{"formula": "rubidium hydroxide", "sg": "#62", "xc": "r2SCAN", "unit cell volume [Å³]": 201.0, "number of formula units Z": 4}
{"formula": "rock-salt zirconium nitride", "sg": "#225", "xc": "BLYP", "unit cell volume (Z = 4) [Å³]": 101.0}
{"formula": "Bi4Se3O4", "sg": "#38", "xc": "SevenNet-l3i5 (machine-learned potential)", "unit cell volume [Å³]": 443.2, "number of atoms in the cell": 22}
{"formula": "Fe3CoN4", "sg": "#215", "xc": "r2SCAN", "unit cell volume (8 atoms) [Å³]": 74.56, "volume per atom [Å³]": 9.320}
{"formula": "AgSn2", "sg": "#166", "xc": "HSE06", "unit cell volume (hexagonal axes, Z = 3) [Å³]": 231.6}
{"formula": "Cu2MoSe4", "sg": "#121", "xc": "r2SCAN+rVV10", "unit cell volume [Å³]": 324.8, "number of formula units Z": 2}
{"formula": "ZnGa2SnN4", "sg": "Pmm2", "xc": "PET-OMAD-S (machine-learned potential)", "unit cell volume [Å³]": 99.36, "number of atoms in the cell": 8, "volume per atom [Å³]": 12.42}
{"formula": "W3MoSe6Te2", "sg": "#156", "xc": "PBE+D3(BJ)", "unit cell volume (12 atoms) [Å³]": 250.7}
{"formula": "IrRu4Ni3", "sg": "P2/m", "xc": "r2SCAN+rVV10", "unit cell volume [Å³]": 100.3, "number of formula units Z": 1}
{"formula": "LaCoGeN", "sg": "#129", "xc": "PBEsol", "unit cell volume [Å³]": 124.0, "number of formula units Z": 2}
{"formula": "LuIn3", "sg": "#221", "xc": "PBEsol", "unit cell volume (4 atoms) [Å³]": 92.74}
{"formula": "Cu2Mn2AsP", "sg": "#99", "xc": "PBEsol", "remark": "not the ground state", "unit cell volume [Å³]": 73.89, "number of formula units Z": 1, "volume per atom [Å³]": 12.32}
{"formula": "tin diselenide", "sg": "#194", "xc": "LDA", "unit cell volume (Z = 2) [Å³]": 146.1, "volume per atom [Å³]": 24.35}
{"formula": "CeNi2Al3", "sg": "#191", "xc": "PBE", "unit cell volume [Å³]": 98.04, "number of atoms in the cell": 6}
{"formula": "NiReSbO6", "sg": "#102", "xc": "r2SCAN", "unit cell volume (Z = 2) [Å³]": 196.7, "volume per atom [Å³]": 10.93}
{"formula": "Cs2LiSbI6", "sg": "#225", "xc": "r2SCAN", "unit cell volume (Z = 4) [Å³]": 1732}
{"formula": "LuAP", "sg": "#161", "xc": "SevenNet-l3i5 (machine-learned potential)", "unit cell volume (hexagonal axes, Z = 6) [Å³]": 309.5}
{"formula": "TbTlSe2", "sg": "#166", "xc": "PET-OMat-S (machine-learned potential)", "unit cell volume (hexagonal axes) [Å³]": 357.0, "number of formula units Z": 3}
{"formula": "Pt3In", "sg": "#139", "xc": "rev-vdW-DF2", "unit cell volume [Å³]": 133.0, "number of atoms in the cell": 8}
{"formula": "Sn4GeSi3", "sg": "#25", "xc": "GFN1-xTB (tight binding)", "unit cell volume [Å³]": 219.7, "number of formula units Z": 1}
{"formula": "TiTaRe2Mo2", "sg": "#44", "xc": "r2SCAN", "unit cell volume (Z = 2) [Å³]": 198.5}
{"formula": "potassium hydride", "sg": "#225", "xc": "BLYP", "unit cell volume (8 atoms) [Å³]": 190.0}
{"formula": "CdRhSi2", "sg": "#129", "xc": "r2SCAN+SOC", "unit cell volume (8 atoms) [Å³]": 128.3}
{"formula": "Ba4N7", "sg": "P-1", "xc": "r2SCAN+rVV10", "unit cell volume [Å³]": 216.9, "number of formula units Z": 1}
{"formula": "gallium(III) telluride", "sg": "#166", "xc": "PBE+D3(BJ)", "unit cell volume (hexagonal axes, Z = 3) [Å³]": 387.3}
{"formula": "InBNP", "sg": "#156", "xc": "SevenNet-0 (machine-learned potential)", "unit cell volume (4 atoms) [Å³]": 56.16}
{"formula": "RbLiGeF6", "sg": "#149", "xc": "HSE06", "unit cell volume [Å³]": 141.9, "number of formula units Z": 1}
{"formula": "zinc metavanadate", "sg": "#5", "xc": "PBE", "unit cell volume (18 atoms) [Å³]": 253.4}
{"formula": "PbBeSSe", "sg": "#186", "xc": "rev-vdW-DF2", "unit cell volume (Z = 2) [Å³]": 178.7}
{"formula": "Na5NiSC2", "sg": "#123", "xc": "PBEsol", "unit cell volume [Å³]": 192.9, "number of formula units Z": 1}
{"formula": "SnHfS3", "sg": "#62", "xc": "LDA", "unit cell volume (Z = 4) [Å³]": 440.0}
{"formula": "Cd3HgS4", "sg": "Amm2", "xc": "PBEsol", "unit cell volume (16 atoms) [Å³]": 399.8}